Simulation summary

## orthorhombic chromium dioxide in Pnma
r2SCAN+U results
largest atomic moment: 1.88 μB
magnetisation: 0.75 T
size of the spin polarisation at Fermi level: 100 %
lead of parallel spins over the best other order: 68 meV per magnetic atom
expt.: CrO2 (rutile, P42/mnm): saturation magnetisation = 0.647 T (293 K)

## rhombohedral CoCrO4H2 in R-3m
r2SCAN+U results
largest atomic moment: 2.40 μB
magnetisation: 0.00 T
lead of parallel spins over the best other order: -34 meV per magnetic atom

## tetragonal MnInAs in P4/nmm
r²SCAN results
largest atomic moment: 3.84 μB
magnetisation: 0.00 T
size of the spin polarisation at Fermi level: 0.00 %
lead of parallel spins over the best other order: -301 meV per magnetic atom

## tetragonal SrCr3Ga5 in P4/nmm
r²SCAN results
remark: the magnetic order is undecided
largest atomic moment: 3.18 μB
magnetisation: 0.00 T
size of the spin polarisation at Fermi level: 0.00 %

## tetragonal Ce4GeTe3 in I4/mmm
r2SCAN+rVV10 results
largest atomic moment: 1.10 μB
magnetisation: 0.01 T
size of the spin polarisation at Fermi level: 4 %
lead of parallel spins over the best other order: -8 meV per magnetic atom

## rhombohedral CaFeTe2 in R-3m
r²SCAN results
largest atomic moment: 3.47 μB
magnetisation: 0.00 T
lead of parallel spins over the best other order: -9.5 meV per magnetic atom

## monoclinic Ti3Ru2O11 in C2/c
r²SCAN results
largest atomic moment: 1.03 μB
magnetisation: 0.00 T
lead of parallel spins over the best other order: -155 meV per magnetic atom

## cubic Ti6Ga2N in Fm-3m
r²SCAN results
remark: the magnetic order is undecided
largest atomic moment: 0.09 μB
magnetisation: 0.09 T
size of the spin polarisation at Fermi level: 82 %
lead of parallel spins over the best other order: 2.9 meV per magnetic atom

## monoclinic In2V2O7 in C2/m
r2SCAN+U+rVV10 results
remark: the magnetic order is undecided
largest atomic moment: 0.85 μB
magnetisation: 0.16 T
lead of parallel spins over the best other order: 0.0 meV per magnetic atom

## triclinic NiVO3 in P-1
r2SCAN+U results
largest atomic moment: 1.65 μB
magnetisation: 0.00 T
lead of parallel spins over the best other order: -31 meV per magnetic atom

## orthorhombic strontium molybdate(IV) in Imma
r²SCAN results
largest atomic moment: 0.80 μB
magnetisation: 0.00 T
size of the spin polarisation at Fermi level: 0.00 %
lead of parallel spins over the best other order: -108 meV per magnetic atom

## tavorite-type LiCr(PO4)F
r2SCAN+rVV10 results
remark: the magnetic order is undecided
largest atomic moment: 2.41 μB
magnetisation: 0.42 T
lead of parallel spins over the best other order: 0.0 meV per magnetic atom